HSE06 hybrid DFT gives Pb on Bi's site in Bi6TeO12 [R-3] an ε(+/-) − Ev of 1.05 eV and an Ec − ε(+/-) of 2.47 eV.